First-principles data

tetragonal Zn5TeSe4 in I-4m2, fluorine dopant on a tellurium site | HSE06 | (+/-) charge transition level above the VBM 1.54 eV | (+/-) charge transition level below the CBM 0.53 eV
tetragonal Cr4LaN4 in I4/m | HSE06 | computed energy band gap 0.00 eV
triclinic NbLi4KO5 in P-1, at T = 600 K | r2SCAN | wavenumber below which vibrational modes carry 50% of the heat current 67 cm-1 | wavenumber below which vibrational modes carry 90% of the heat current 341 cm-1
tetragonal InMgAgF6 in P42nm, electrons in the conduction band | r2SCAN + SOC | (S²σ/τ)_max at T = 300 K 3.0 ×10¹⁰ W/(m K² s) | (S²σ/τ)_max at T = 600 K 8.5 ×10¹⁰ W/(m K² s) | (S²σ/τ)_max at T = 900 K 16 ×10¹⁰ W/(m K² s)